Simulation summary

With r2SCAN meta-GGA, we obtain for Ti2Fe3Ge2 in No. 160 a plasma frequency of 1.45 eV, a rms Fermi velocity of 2.24 ×10⁵ m/s, a resistivity times mean free path of 56.8 ×10⁻¹⁶ Ω m², a lowest plasma frequency of 1.40 eV, a highest plasma frequency of 1.53 eV and a resistivity times mean free path along best axis of 50.8 ×10⁻¹⁶ Ω m².
Calculations on β-InSe with full matrix elements in PBEsol, on HSE06's bands yield an electron mobility from full matrix elements of 1100 cm²/(V s).
Calculations on Sn-119 Mossbauer data on Pt5Zn2Sn in No. 55 with r2SCAN meta-GGA yield an isomer shift against CaSnO3 or SnO2 (Sn) of 1.24 mm/s, a quadrupole splitting (Sn) of 0.94 mm/s, a field gradient Vzz (Sn) of 9.90 ×10²¹ V/m² and a field gradient's asymmetry (Sn) of 0.98.
With vdW-DF-C09, we obtain for a neutral Cr vacancy in MgFeCr3AlO8 in R3m (28-atom cell, from the pure elements) (remark: not the ground state; doubtful: it includes the strain energy of another functional's geometry) a formation energy of 3.57 eV.
Calculations on NpAgSb2 in No. 129 with r2SCAN meta-GGA yield a plasma frequency of 2.93 eV, a rms Fermi velocity of 6.95 ×10⁵ m/s, a resistivity times mean free path of 43.8 ×10⁻¹⁶ Ω m², a lowest plasma frequency of 0.76 eV, a highest plasma frequency of 3.54 eV and a resistivity times mean free path along best axis of 30.2 ×10⁻¹⁶ Ω m².
Calculations on BaFe2Nb2O9 in Fmm2 with r²SCAN+U yield a nearest neighbours (Fe–O) of 1.79 Å, a nearest neighbours (Nb–O) of 1.89 Å and a nearest neighbours (Ba–O) of 2.76 Å.
Calculations on ScTi2NbN4 in No. 10 with r2SCAN meta-GGA yield a field gradient Vzz (Sc) of -0.57 ×10²¹ V/m², a field gradient's asymmetry (Sc) of 0.32, a quadrupole coupling size (Sc) of 3.03 MHz, a highest NQR line (Sc) of 0.643 MHz, a field gradient Vzz (Nb) of -1.53 ×10²¹ V/m² and a field gradient's asymmetry (Nb) of 0.92.
With r2SCAN meta-GGA, we obtain for Ca2OsH6 in Fm-3m an energy above hull of 0.0 meV/atom, a cohesive energy of 3.63 eV/atom, a density of 4.89 g/cm³ and a formation energy with spin-orbit coupling of -0.701 eV/atom.